First-principles data

## LiCa3OsO6 (R-3c)
HSE06 with independent particles results
electronic dielectric constant ε_∞ (HSE06, IPA): 4.14
α_HSE06(193 nm): 19.49 per μm